Simulation summary

## Pd3Ag2Au3 (I-4m2), (114) surface
DFT (r2SCAN) results
γ_surf: 1.16 J m-2

## LaNi2Ag3 (P6/mmm)
SevenNet-l3i5 (machine-learned potential) results
formation energy per atom: -0.10 eV atom⁻¹

## orthorhombic AgIn5 (No. 65)
optB88-vdW results
remark: doubtful: it includes the strain energy of another functional's geometry
formation energy per atom: 0.06 eV atom⁻¹

## Sr2Zn3In (Cm)
DFT (r2SCAN) results
formation energy per atom: -0.34 eV atom⁻¹